Calculated properties

InBi2Se4I in C2/m, no. 12, neutral vacant selenium site (next to 2 Bi and 1 In), supercell size: 24 atoms / r2SCAN / mean outward displacement of first-shell atoms from the defect site -0.065 Å / largest host-atom relaxation distance 0.677 Å